Simulation summary

Within DFT (r2SCAN), ZnGeAsP (space group Cc) is found to have a mean onsite force constant of the zinc atoms of 113 N/m, a mean onsite force constant of the germanium atoms of 201 N/m, a mean onsite force constant of the arsenic atoms of 178 N/m and a mean onsite force constant of the phosphorus atoms of 189 N/m.

Within r²SCAN+rVV10, NH₃ (ammonia) (space group P2₁3) is found to have a mean onsite force constant of the nitrogen atoms of 767 N/m and a mean onsite force constant of the hydrogen atoms of 267 N/m.

Within DFT (r2SCAN), MgZnO₂ (space group R3̄m) is found to have a mean onsite force constant of the magnesium atoms of 179 N/m, a mean onsite force constant of the zinc atoms of 141 N/m and a mean onsite force constant of the oxygen atoms of 170 N/m.

CrPS₄ (chromium thiophosphate) (space group P1̄) was studied in r²SCAN+rVV10, where its mean onsite force constant of the chromium atoms equals 183 N/m, its mean onsite force constant of the phosphorus atoms equals 377 N/m and its mean onsite force constant of the sulfur atoms equals 165 N/m.

B1 lithium hydride was studied in DFT (r2SCAN), where its mean onsite force constant of the lithium atoms equals 53 N/m and its mean onsite force constant of the hydrogen atoms equals 49 N/m.

SrCa₃F₈ (space group Pm3̄m) was studied in DFT (r2SCAN), where its mean onsite force constant of the strontium atoms equals 168 N/m, its mean onsite force constant of the calcium atoms equals 129 N/m and its mean onsite force constant of the fluorine atoms equals 86 N/m.

Within DFT (r2SCAN), wurtzite-stannite copper zinc silicon selenide is found to have a mean onsite force constant of the copper atoms of 67 N/m, a mean onsite force constant of the zinc atoms of 90 N/m, a mean onsite force constant of the silicon atoms of 222 N/m and a mean onsite force constant of the selenium atoms of 150 N/m.

TlCrMo₂O₈ (space group Pnma) was studied in r²SCAN+U, where its mean onsite force constant of the thallium atoms equals 28 N/m, its mean onsite force constant of the chromium atoms equals 329 N/m, its mean onsite force constant of the molybdenum atoms equals 948 N/m and its mean onsite force constant of the oxygen atoms equals 264 N/m.

Within DFT (r2SCAN), Mg₂InSbN₄ (space group Pmn2₁) is found to have a mean onsite force constant of the magnesium atoms of 174 N/m, a mean onsite force constant of the indium atoms of 234 N/m, a mean onsite force constant of the antimony atoms of 488 N/m and a mean onsite force constant of the nitrogen atoms of 245 N/m.

BaMg₂Ga₂N₄ (space group Cm) was studied in DFT (r2SCAN), where its mean onsite force constant of the barium atoms equals 105 N/m, its mean onsite force constant of the magnesium atoms equals 188 N/m, its mean onsite force constant of the gallium atoms equals 246 N/m and its mean onsite force constant of the nitrogen atoms equals 209 N/m.

BaRhIrO₆ (space group P312) was studied in DFT (r2SCAN), where its mean onsite force constant of the barium atoms equals 63 N/m, its mean onsite force constant of the rhodium atoms equals 544 N/m, its mean onsite force constant of the iridium atoms equals 712 N/m and its mean onsite force constant of the oxygen atoms equals 209 N/m.

CuGaF₆ (space group R3̄) was studied in DFT (r2SCAN), where its mean onsite force constant of the copper atoms equals 386 N/m, its mean onsite force constant of the gallium atoms equals 327 N/m and its mean onsite force constant of the fluorine atoms equals 148 N/m.

MgGeP₂ (magnesium germanium phosphide) (space group P4̄m2) was studied in DFT (r2SCAN), where its mean onsite force constant of the magnesium atoms equals 118 N/m, its mean onsite force constant of the germanium atoms equals 186 N/m and its mean onsite force constant of the phosphorus atoms equals 166 N/m.

Within r²SCAN+rVV10, Cs₃Lu₂Cl₉ (space group R3̄c) is found to have a mean onsite force constant of the cesium atoms of 23 N/m, a mean onsite force constant of the lutetium atoms of 191 N/m and a mean onsite force constant of the chlorine atoms of 65 N/m.

Sr₇Os₄O₁₉ (space group C2/m) was studied in DFT (r2SCAN), where its mean onsite force constant of the strontium atoms equals 89 N/m, its mean onsite force constant of the osmium atoms equals 697 N/m and its mean onsite force constant of the oxygen atoms equals 190 N/m.

Within r²SCAN+rVV10, Hf₃Te₂ (space group I4/mmm) is found to have a mean onsite force constant of the hafnium atoms of 162 N/m and a mean onsite force constant of the tellurium atoms of 125 N/m.

Within r²SCAN+rVV10, Cs₂Mn₃S₄ (space group Ibam) is found to have a mean onsite force constant of the cesium atoms of 33 N/m, a mean onsite force constant of the manganese atoms of 122 N/m and a mean onsite force constant of the sulfur atoms of 110 N/m.

FrBaSbS₄ (space group P2₁/m) was studied in r²SCAN+rVV10, where its mean onsite force constant of the francium atoms equals 26 N/m, its mean onsite force constant of the barium atoms equals 65 N/m, its mean onsite force constant of the antimony atoms equals 325 N/m and its mean onsite force constant of the sulfur atoms equals 106 N/m.

LuAgSe₂ (space group P2₁2₁2₁) was studied in DFT (r2SCAN), where its mean onsite force constant of the silver atoms equals 38 N/m, its mean onsite force constant of the lutetium atoms equals 107 N/m and its mean onsite force constant of the selenium atoms equals 102 N/m.

NbO(PO₄) (niobium oxyphosphate) (space group Pna2₁) was studied in DFT (r2SCAN), where its mean onsite force constant of the niobium atoms equals 521 N/m, its mean onsite force constant of the phosphorus atoms equals 983 N/m and its mean onsite force constant of the oxygen atoms equals 329 N/m.

Au₃SnP₇ (space group P2₁/m) was studied in DFT (r2SCAN), where its mean onsite force constant of the gold atoms equals 86 N/m, its mean onsite force constant of the tin atoms equals 135 N/m and its mean onsite force constant of the phosphorus atoms equals 206 N/m.

Rb₂TlBi (space group P2₁/m) was studied in r²SCAN+rVV10, where its mean onsite force constant of the rubidium atoms equals 21 N/m, its mean onsite force constant of the thallium atoms equals 45 N/m and its mean onsite force constant of the bismuth atoms equals 52 N/m.

orthorhombic cesium aluminum hydride was studied in DFT (r2SCAN), where its mean onsite force constant of the cesium atoms equals 24 N/m, its mean onsite force constant of the aluminum atoms equals 277 N/m and its mean onsite force constant of the hydrogen atoms equals 75 N/m.

KMgAs (space group P4/nmm) was studied in r²SCAN+rVV10, where its mean onsite force constant of the potassium atoms equals 31 N/m, its mean onsite force constant of the magnesium atoms equals 87 N/m and its mean onsite force constant of the arsenic atoms equals 92 N/m.